Calculated properties

Crystal & Space group & Theory & Cell volume V (Z = 4) [Å³] \\
\hline
In$_{2}$SnSe & I$\bar{4}$2d & BEEF-vdW & 571.4 \\